First-principles data

r²SCAN+rVV10 shifted to the HSE06 gap predicts that In3CsBr8 (space group P-3m1, #164) has a threshold energy for direct absorption of 1 per micrometer of 3.03 eV, a calculated excess of the optical onset over the energy gap of 0.34 eV, a threshold energy for direct absorption of 10 per micrometer of 3.55 eV, a direct contribution to the absorption coefficient at 589 nm of 0.00 per μm and an ideal solar conversion efficiency of a 0.5 micron thick PV cell without phonon-assisted absorption of 3.7 %.
r²SCAN shifted to the HSE06 gap predicts that Y3Si2O6Cl5 (space group C2/m, #12) has a threshold energy for direct absorption of 1 per micrometer of 6.40 eV, a calculated excess of the optical onset over the energy gap of 0.26 eV, a threshold energy for direct absorption of 10 per micrometer of 6.71 eV, a direct contribution to the absorption coefficient at 589 nm of 0.00 per μm and an ideal solar conversion efficiency of a 0.5 micron thick PV cell without phonon-assisted absorption of 0.0 %.